Calculated properties

1. NiPd4, (001) film, slab thickness ca. 9 Å, Miller indices {100} in the underlying cubic lattice, Au substitution at the outermost Pd positions: PBEsol+DMFT electronic specific heat coefficient 22.995 mJ/(mol K²)
2. CrBa2O4 [I4/mmm], same cell size and shape as Ba2MoO4: PBEsol+DMFT electronic specific heat coefficient 69.986 mJ/(mol K²)
3. Li2SnF6 (lithium hexafluorostannate) [P-31m], element: Sn: r2SCAN, harmonic, at constant volume molar heat capacity at constant volume at 298 K (harmonic, r²SCAN) 182.7 J/(mol K)
4. Ga4V2Hf [I4/mmm]: r²SCAN vib. entropy (50 K) 16.8 J/(mol K), vib. entropy (100 K) 65.1 J/(mol K), vib. entropy (200 K) 153.3 J/(mol K), vib. entropy (298 K) 215.6 J/(mol K), vib. entropy (600 K) 333.2 J/(mol K), vib. entropy (1000 K) 421.4 J/(mol K)
5. Fe4Pt5Cu [P4/mmm]: r²SCAN convex hull distance ΔE_hull 18 meV/atom, cohesive energy (E_coh) 5.41 eV atom⁻¹, electronic density of states at the Fermi level N(E_F) 0.59 per eV per atom, γ_bare 13.9 mJ/(mol K²), volumetric mass density 15.17 g/cm3, SOC-corrected formation energy -0.302 eV atom⁻¹
6. CaPd2Zn4 [P42/mnm]: r²SCAN convex hull distance ΔE_hull 17 meV/atom, cohesive energy (E_coh) 2.82 eV atom⁻¹, electronic density of states at the Fermi level N(E_F) 0.31 per eV per atom, γ_bare 5.11 mJ/(mol K²), volumetric mass density 7.27 g/cm3
7. Cu4ScY3 [P4/mmm]: r²SCAN convex hull distance ΔE_hull 23 meV/atom, cohesive energy (E_coh) 4.22 eV atom⁻¹, electronic density of states at the Fermi level N(E_F) 0.56 per eV per atom, γ_bare 10.64 mJ/(mol K²), volumetric mass density 5.94 g/cm3
8. Mo4Cu [P-1]: PBEsol+DMFT electronic specific heat coefficient 11.470 mJ/(mol K²)
9. VHfSi [I4/mmm]: r2SCAN, harmonic, at constant volume molar heat capacity at constant volume at 298 K (harmonic, r²SCAN) 66.0 J/(mol K)
10. NiSnO3 (nickel stannate) [R-3]: r2SCAN+U C_V,m at 50 K 10.5 J/(mol K), C_V,m at 100 K 35.0 J/(mol K), C_V,m at 200 K 74.0 J/(mol K), C_V,m at 298 K 95.0 J/(mol K), C_V,m at 600 K 116.0 J/(mol K), C_V,m at 1000 K 121.5 J/(mol K)
11. Mn2Fe3 [Fmmm], at 12 GPa: PBEsol+DMFT electronic specific heat coefficient 89.45 mJ/(mol K²)
12. ZnSnAsP [Cc]: r²SCAN C_V,m at 50 K 28.8 J/(mol K), C_V,m at 100 K 57.6 J/(mol K), C_V,m at 200 K 83.6 J/(mol K), C_V,m at 298 K 92.0 J/(mol K), C_V,m at 600 K 97.6 J/(mol K), C_V,m at 1000 K 99.2 J/(mol K)
13. CuNiRhHf [Pmmm]: PBEsol+DMFT electronic specific heat coefficient 2.656 mJ/(mol K²)
14. Zn3CoZr4 [P4/mmm]: r²SCAN convex hull distance ΔE_hull 12 meV/atom, cohesive energy (E_coh) 4.30 eV atom⁻¹, electronic density of states at the Fermi level N(E_F) 0.50 per eV per atom, γ_bare 9.36 mJ/(mol K²), volumetric mass density 7.18 g/cm3
15. GaNi4Zr2Sb [C2/m]: PBEsol+DMFT electronic specific heat coefficient 12.280 mJ/(mol K²)
16. IrRhTi2 [Cmmm]: r²SCAN convex hull distance ΔE_hull 25 meV/atom, cohesive energy (E_coh) 6.35 eV atom⁻¹, electronic density of states at the Fermi level N(E_F) 1.06 per eV per atom, γ_bare 10.00 mJ/(mol K²), volumetric mass density 10.97 g/cm3, SOC-corrected formation energy -0.868 eV atom⁻¹
17. monoclinic fergusonite-type holmium niobate (HoNbO4): r²SCAN C_V,m at 50 K 18.0 J/(mol K), C_V,m at 100 K 48.6 J/(mol K), C_V,m at 200 K 90.6 J/(mol K), C_V,m at 298 K 113.4 J/(mol K), C_V,m at 600 K 138.0 J/(mol K), C_V,m at 1000 K 145.2 J/(mol K)
18. IrRuNi [Ama2]: r²SCAN convex hull distance ΔE_hull 66 meV/atom, cohesive energy (E_coh) 5.99 eV atom⁻¹, electronic density of states at the Fermi level N(E_F) 1.22 per eV per atom, γ_bare 8.64 mJ/(mol K²), volumetric mass density 15.24 g/cm3, SOC-corrected formation energy 0.022 eV atom⁻¹
19. Pt2YbSi2 [I4/mmm]: r²SCAN convex hull distance ΔE_hull 60 meV/atom, cohesive energy (E_coh) 5.57 eV atom⁻¹, electronic density of states at the Fermi level N(E_F) 0.79 per eV per atom, γ_bare 9.25 mJ/(mol K²), volumetric mass density 12.04 g/cm3, SOC-corrected formation energy -1.014 eV atom⁻¹
20. BiCdLi [F-43m]: GGA-PBEsol lowest ω_opt(Γ) (< 0 if imaginary) 112.4 cm⁻¹, mean linear expansion coefficient α at 300 K 16.07 10⁻⁶/K, heat-capacity-weighted average of the mode Grüneisen parameters at 300 K 1.193, isobaric heat capacity at 300 K 73.08 J/(mol K), S at 298.15 K 131.10 J/(mol K)
21. V4CN [P21/c]: r²SCAN convex hull distance ΔE_hull 0.0 meV/atom, cohesive energy (E_coh) 6.02 eV atom⁻¹, electronic density of states at the Fermi level N(E_F) 0.53 per eV per atom, γ_bare 7.50 mJ/(mol K²), volumetric mass density 6.05 g/cm3
22. Cu2Ag4F9 [C2/c]: r²SCAN convex hull distance ΔE_hull 57 meV/atom, cohesive energy (E_coh) 3.24 eV atom⁻¹, electronic density of states at the Fermi level N(E_F) 0.40 per eV per atom, γ_bare 14.1 mJ/(mol K²), volumetric mass density 5.78 g/cm3
23. BaGaP2O8 [C2/m]: r²SCAN convex hull distance ΔE_hull 83 meV/atom, cohesive energy (E_coh) 5.32 eV atom⁻¹, electronic density of states at the Fermi level N(E_F) 0.29 per eV per atom, γ_bare 8.3 mJ/(mol K²), volumetric mass density 4.08 g/cm3
24. ScCo2C [P6222], at 10 GPa: PBEsol+DMFT electronic specific heat coefficient 8.936 mJ/(mol K²)